Computed values

At the HSEsol level, CuSn4 in P4/nbm shows a calculated energy gap of 0.00 eV.
At the HSE06 level, LaAu3O6 in P21/m, monoclinic shows a calculated energy gap of 3.12 eV.
According to HSE06, RbLiThSe3 in Cmcm, orthorhombic has a calculated energy gap of 3.18 eV.
According to r2SCAN, the KGaSe2(001) surface in C2/c, monoclinic (film 21.4 angstroms in thickness) has a calculated energy gap of 2.98 eV.
According to SOGGA11, Sn2Pb2SSe3 in P3m1, trigonal has a calculated energy gap of 0.72 eV.
According to HSE06, LiCa2FeN2 in P42/mnm, tetragonal has a calculated energy gap of 1.75 eV.
As measured, MgSiN2 (Pna21) has a band gap of 5.6 eV (X-ray emission and absorption). At the HSE06 level, orthorhombic MgSiN2 in Pna21 shows a calculated energy gap of 5.53 eV.
According to r2SCAN, Ba3SrO3 in C2/m has a calculated energy gap of 0.00 eV.
At the HSE06 level, NaBi3O3SICl in P21/m shows a calculated energy gap of 1.59 eV.
According to HSE06, Na4CdP2 in C2 has a calculated energy gap of 1.21 eV.
According to HSE06, Ag3BiTe4 in I4/mmm, tetragonal has a calculated energy gap of 0.00 eV.
At the r2SCAN+U level, SrZnCoF6 in P-31c, trigonal shows a calculated energy gap of 4.00 eV.
According to HSE06, TaCo2Al in Fm-3m (-0.75% uniaxial strain along [110]) has a calculated energy gap of 0.00 eV.
At the HSE06 level, W8Hg in I4/mmm, tetragonal (ε_[001] = +3.6%, uniaxial) shows a calculated energy gap of 0.00 eV.
At the HSE06 level, Cs6TcP4 in P63mc, hexagonal shows a calculated energy gap of 0.00 eV.
At the HSE06 level, marcasite-type RuN2 shows a calculated energy gap of 0.00 eV.
At the MS1 level, HfAlS2 in R-3m, rhombohedral shows a calculated energy gap of 0.00 eV.
According to HSE06, RbAlF4 in I4/mcm, tetragonal has a calculated energy gap of 9.39 eV.
At the r2SCAN+rVV10 level, K2IBr in Pmmn shows a calculated energy gap of 4.47 eV.
At the HSE06 level, NiCo3Se4 in P-43m, cubic shows a calculated energy gap of 0.60 eV.
According to AM05, W2IrRu in I4/mmm, tetragonal (lattice fixed to that of W2IrCo) has a calculated energy gap of 0.00 eV.
At the HSE06 level, Y2NiPtO6 in P21/c, monoclinic shows a calculated energy gap of 3.49 eV.
According to r2SCAN, CeEuCu4Si4 in P4/mmm has a calculated energy gap of 0.00 eV.
According to r2SCAN, YbNiAl in P-62m, hexagonal has a calculated energy gap of 0.00 eV.
According to r2SCAN, Ta2S in Pbcm, orthorhombic has a calculated energy gap of 0.00 eV.
At the HSE03 level, the Cs2CaCl2I2(100) surface in I4/mmm, tetragonal (film 10.8 angstroms in thickness) shows a calculated energy gap of 4.54 eV.
At the HSE06 level, KLiZnSe2 in I-4m2, tetragonal shows a calculated energy gap of 2.87 eV.
At the HSE12 level, the (110) surface of La2ZnIn in P4/mmm (10.6 Å film) shows a calculated energy gap of 0.00 eV.
At the HSE06 level, Ag3F4 in P63/m, hexagonal shows a calculated energy gap of 0.00 eV.
At the M08-HX level, NaMgAsO4 in I-4, tetragonal (P = 20 GPa) shows a calculated energy gap of 9.26 eV.
According to HSE06, MgCuSb in P63/mmc has a calculated energy gap of 0.00 eV.
At the r2SCAN level, LaRhCN in P4/nmm shows a calculated energy gap of 0.00 eV.